With RS-DDH, we obtain for MgSn2ZnO4 (space group Pm) a theoretical largest gap near EF of 2.500 eV and a theoretical HOMO-LUMO energy gap ΔEHL of 2.500 eV.
Calculations on tetragonal MnFeSbO₆ (space group P4₂nm) with r²SCAN+U yield a size of the spin moment per manganese atom with spin-orbit interaction included of 2.66 μB and a size of the spin moment per iron atom with spin-orbit interaction included of 4.00 μB.
With r²SCAN+rVV10, we obtain for monoclinic TlGaI₄ (space group P2₁/c) a highest phonon frequency ω_max of 231 1/cm, a frequency of the highest longitudinal optical (LO) mode at the Γ point of 231 1/cm, a centroid of the phonon DOS of 83 1/cm, a first-moment Debye temperature of 160 K, a largest gap in the vibrational density of states (VDOS) of 70 1/cm and a zero-point vibrational energy of 15.5 meV/atom.
Calculations on SrMnPF (space group P4/nmm) with DFT (r2SCAN) yield a m* of holes parallel to the (001) plane of 0.50 m0.
With r²SCAN+rVV10, we obtain for monoclinic RbAmGeS₄ (space group P2₁) a VBM-referenced center of mass of the occupied Ge 4s partial DOS of -10.16 eV, a 4p-projected electron count per Ge site in the occupied bands of 2.2, a 3p-projected electron count per S site in the occupied bands of 4.6 and a VBM-referenced center of mass of the occupied S 3p partial DOS of -2.32 eV.
Calculations on monoclinic NaCaAlF₆ (space group P2₁/c) with DFT (r2SCAN) yield a distance between the nearest aluminum and fluorine atoms of 1.76 Å, a distance between the nearest sodium and fluorine atoms of 2.18 Å and a distance between the nearest calcium and fluorine atoms of 2.19 Å.
Calculations on K2Pd(OH)6 (space group R-3) with DFT (r2SCAN) yield a Pugh ratio (K/G) of 2.13, a longitudinal elastic wave velocity (vl) of 4.43 km/s, a shear-wave speed cs of 2.38 km/s, a mean acoustic wave velocity of 2.66 km/s, a TD of 368 K and a minimum phonon thermal conductivity of 1.1 W/m-K.
Calculations on Ta2RuRh (space group C2/m) with DFT (r2SCAN) yield an electric field gradient Vzz at Ru of -3.12 ×10²¹ V/m², a Ru quadrupolar asymmetry parameter ηQ of 0.87, a magnitude of e²qQ/h at the Ru site of 34.7 MHz, a frequency of the uppermost Ru NQR line of 9.38 MHz, an electric field gradient Vzz at Rh of -5.67 ×10²¹ V/m² and a Rh quadrupolar asymmetry parameter ηQ of 0.05.